When 1T-TiSe2 (P-3m1) is calculated with vdW-DF-cx, the cell volume is 62.70 Å³, the number of atoms in the cell is 3 and the volume per atom is 20.90 Å³.
When Pb2CdSe3 (P-3m1) is calculated with DFT-PBEsol, the cell volume (Z = 1) is 157.5 Å³.
We ran BEEF-vdW on BiCdO$_{2}$Cl (P2$_{1}$/m, No. 11) and found that its cell volume is 211.0 Å³ and its number of formula units Z is 2.
When Fr$_{2}$TlInBr$_{6}$ (Fm$\bar{3}$m, No. 225) is calculated with DFT-HSE06, the cell volume is 1622 Å³, the number of formula units Z is 4 and the volume per atom is 40.56 Å³.
When BiAsO$_{3}$ (P2$_{1}$/c, No. 14) is calculated with DFT-r2SCAN, the cell volume is 339.2 Å³ and the number of atoms in the cell is 20.
When Gd3N2Br3 (P21/m) is calculated with r2SCAN+rVV10, the cell volume is 379.0 Å³, the number of formula units Z is 2 and the volume per atom is 23.69 Å³.
We ran DFT-r2SCAN on SnSi$_{11}$ (P$\bar{4}$m2, No. 115) and found that its cell volume (12 atoms) is 254.0 Å³.
We ran r2SCAN+rVV10 on Cs$_{2}$CuMoS$_{4}$ (Fddd, No. 70) and found that its cell volume is 1884 Å³ and its number of atoms in the cell is 64.
When Zr$_{5}$CuSn$_{3}$ (P6$_{3}$/mcm, No. 193) is calculated with DFT-PBEsol, the cell volume is 369.7 Å³, the number of atoms in the cell is 18 and the volume per atom is 20.54 Å³.
When Ag16Sn7TcSe16S8 (Pm) is calculated with r2SCAN+rVV10, the cell volume is 1232 Å³ and the number of formula units Z is 1.
When NaLaO2 (R-3m) is calculated with MACE-MPA-0 (machine-learned potential), the cell volume (hexagonal axes) is 198.8 Å³ and the number of formula units Z is 3.
We ran DFT-PBEsol on WMoRhAl9 (No. 149) and found that its cell volume is 178.6 Å³ and its number of atoms in the cell is 12.
When BaAg$_{2}$SnS$_{4}$ (P3$_{1}$21, No. 152) is calculated with DFT-r2SCAN, the cell volume (Z = 3) is 626.2 Å³ and the volume per atom is 26.09 Å³.
When NbPt$_{2}$ (I4/mmm, No. 139) is calculated with PET-OMAD-S (machine-learned potential), the cell volume (Z = 2) is 95.68 Å³ and the volume per atom is 15.95 Å³.
We ran r2SCAN+rVV10 on Ti$_{2}$Se$_{3}$ (R$\bar{3}$m, No. 166) and found that its cell volume (hexagonal axes) is 307.7 Å³ and its number of atoms in the cell is 15.
When Cs$_{2}$S (R$\bar{3}$m, No. 166) is calculated with r2SCAN+rVV10, the cell volume (hexagonal axes, 9 atoms) is 507.2 Å³.
We ran DFT-PBEsol on PdNiSi$_{2}$ (Pmn2$_{1}$, No. 31) and found that its cell volume (Z = 2) is 106.0 Å³ and its volume per atom is 13.25 Å³.
We ran DFT-r2SCAN on Heusler LiIrGa$_{2}$ and found that its cell volume is 219.0 Å³ and its number of formula units Z is 4.
When FeNb2S6 (Cm) is calculated with PET-OMat-S+D3(BJ) (machine-learned potential), the cell volume is 312.6 Å³, the number of atoms in the cell is 18 and the volume per atom is 17.37 Å³.
When Nb$_{3}$AuSn (P2$_{1}$/m, No. 11) is calculated with DFT-r2SCAN, the cell volume (10 atoms) is 185.0 Å³ and the volume per atom is 18.50 Å³.
We ran TM on AlCu$_{3}$ (P4/mmm, No. 123) and found that its cell volume is 47.53 Å³ and its number of atoms in the cell is 4.
We ran r2SCAN+rVV10 on FrCmCl$_{4}$ (P$\bar{1}$, No. 2) and found that its cell volume is 376.6 Å³, its number of atoms in the cell is 12 and its volume per atom is 31.38 Å³.
When CaSiF6 (Fm-3m) is calculated with DFT (LDA), the cell volume (Z = 4) is 465.6 Å³ and the volume per atom is 14.55 Å³.
When WCrO6 (Cmm2) is calculated with DFT-PBE, the cell volume (Z = 4) is 436.0 Å³ and the volume per atom is 13.62 Å³.
We ran DFT-PBEsol on Eu4MgZn3Ge4 (Imm2) and found that its cell volume is 519.3 Å³, its number of formula units Z is 2 and its volume per atom is 21.64 Å³.
We ran DFT-PBEsol on IrSbP (P2$_{1}$/c, No. 14) and found that its cell volume is 220.8 Å³ and its number of atoms in the cell is 12.
We ran rev-vdW-DF2 on Ca$_{2}$Ag$_{2}$Te$_{2}$ICl (C2/m, No. 12) and found that its cell volume (32 atoms) is 960.0 Å³.
When BaYLiTe$_{3}$ (P2$_{1}$/m, No. 11) is calculated with DFT-r2SCAN, the cell volume is 409.5 Å³, the number of formula units Z is 2 and the volume per atom is 34.13 Å³.
We ran DFT-r2SCAN on Sr$_{4}$SbAsBr$_{2}$ (P2$_{1}$/m, No. 11) and found that its cell volume is 564.9 Å³, its number of formula units Z is 2 and its volume per atom is 35.31 Å³.
When ZrHfSe4 (P2/m) is calculated with rVV10, the cell volume is 155.4 Å³ and the number of atoms in the cell is 6.
When Co$_{4}$Al$_{5}$Si$_{3}$ (P$\bar{4}$3m, No. 215) is calculated with GAM, the cell volume is 164.0 Å³ and the number of formula units Z is 1.
We ran DFT-r2SCAN on NaLa$_{2}$Lu$_{3}$ (P$\bar{6}$m2, No. 187) and found that its cell volume (Z = 1) is 199.1 Å³ and its volume per atom is 33.19 Å³.